Computed values

Task: estimate the r2SCAN result for cubic Rh₂MnPb (Fm3̄m).
Answer: unit cell volume (16 atoms) 257.0 Å³ and volume per atom 16.06 Å³

Q: What does PET-MAD-S 1.6 (machine-learned potential) give for tetragonal caesium lead bromide?
A: The unit cell volume is 406.6 Å³, the number of formula units Z is 2 and the volume per atom is 40.66 Å³.

Q: What does r²SCAN+D3(BJ) give for monoclinic Ga₂Te₂ClBr (Cm)?
A: The unit cell volume is 384.3 Å³, the number of atoms in the cell is 12 and the volume per atom is 32.02 Å³.

Task: estimate the r2SCAN result for TeO2 (Pbcn).
Answer: volume of the unit cell 213.6 Å³ and number of atoms in the cell 12